Pb₂Cm₂O₇ (space group #227) was studied in HSE06, where its theoretical minimum vertical gap between the valence and conduction bands equals 1.85 eV.
Within HSE06, a zinc–oxygen divacancy in ZnGaInO₄ (space group #10) (compositionally ordered alloy) is found to have a binding energy of the complex for Fermi energy at mid-gap (> 0 is attractive) of 1.97 eV and a binding energy of the complex for Fermi energy at the conduction band edge (> 0 is attractive) of 1.06 eV.
Within r2SCAN, Sn₂ZnAu (space group #160) is found to have a N_5d(EF) of Au in states/(eV·Au atom) of 0.082, a N_3d(EF) of Zn in states/(eV·Zn atom) of 0.010, a N_5s(EF) of Sn in states/(eV·Sn atom) of 0.068 and a N_5p(EF) of Sn in states/(eV·Sn atom) of 0.54.
YAsTe (space group #62) was studied in r2SCAN+SOC (remark: The undoped crystal's own electrons and holes change the coefficient by 10 μV/K or more up to 10²¹ per cm³ at 300 K, up to 10²¹ at 600 K and up to 10²¹ at 900 K, and the second set's often at heavier doping and lower temperature too. Those values, of which some even have their sign reversed, hang on the overlap, and on giving electrons and holes the same relaxation time. r2SCAN can close a real gap. HSE06 gives these bands no gap), where its intrinsic S at 300 K equals -5 uV/K, its intrinsic S at 600 K equals -23 uV/K and its intrinsic S at 900 K equals -39 uV/K.
A random alloy of CaAg0.75Pt0.25Sb (space group Pnma) was studied in r2SCAN, where its mixing energy equals 26.3 meV/atom, its interaction parameter Ω equals 0.420 eV per shared site, its net spin moment ms equals 0.00 μB/atom, its D_calc equals 6.55 g/cm^3 and its excess volume over the linear Vegard interpolation between end members equals 1.4 %.
Within r2SCAN with HSE06 band edges, Ta vacancy in Zn2TaN3 (space group Cmc21) (in equilibrium with the phases into which the crystal would decompose) (remark: further charges may be stable) is found to have a defect formation energy ΔHD,q (q = -5, EF = EV) of 21.13 eV.
Within r2SCAN, Al₃NiCa₃Ge₂ (space group #189) is found to have a Vzz at the Ca nucleus of -0.77 ×10²¹ V/m², an electric field gradient asymmetry η at the calcium nucleus of 0.30, a magnitude of the Ca quadrupole coupling constant of 0.760 MHz, a highest-frequency Ca NQR line of 0.161 MHz, a Vzz at the Ni nucleus of 3.23 ×10²¹ V/m² and an electric field gradient asymmetry η at the nickel nucleus of 0.00.
Bi₂S₂Se (space group #166) was studied in PET-MAD-S 1.6+D3(BJ) (machine-learned potential), where its wavenumber of the lowest-lying optical phonon at the Brillouin zone centre (negative if imaginary) equals 40.90 cm-1.
ScZrFe10 (space group Pmmm) was studied in r2SCAN, where its N(EF) equals 0.52 per eV per atom.
InCo₂Mn (space group #225) was studied in rSCAN, where its theoretical VBM–CBM gap equals 0.00 eV.
C14H16N14Zn (space group C2/m) was studied in r2SCAN+rVV10, where its ΔEf equals 0.04 eV atom⁻¹.
Within r2SCAN+rVV10, C16H8N6 (space group P21/c) is found to have a ΔEf of 0.20 eV atom⁻¹.
Within r2SCAN+rVV10, AgLaTe₂ (space group #14) is found to have an energy separation ΔE to the next valence band of 0.06 eV.
MgB2O4 (space group C2/c) was studied in r2SCAN, where its average net Bader charge per Mg atom equals 1.77 e, its average net Bader charge per B atom equals 2.43 e and its average net Bader charge per O atom equals -1.66 e.
InAl₄As₃Bi₂ (space group #44) (same cell size and shape as InAl₄As₃Sb₂) was studied in HSE06, where its theoretical VBM–CBM gap equals 0.95 eV.
Within r2SCAN with HSE06 band edges, crystalline PtTa on amorphous Al2O3 (remark: a learned potential made the glass; doubtful) is found to have a Schottky barrier height for holes of 4.266 eV.